DFT results

PBEsol run on LaBiO2Se (space group P21/m, #11), -3% [001] uniaxial strain finished: low-frequency dielectric constant = 27.1
r²SCAN+U and HSE06 run on nickel tantalum oxide NiTaO4 (space group I41md, #109) finished: low-frequency dielectric constant = 29.3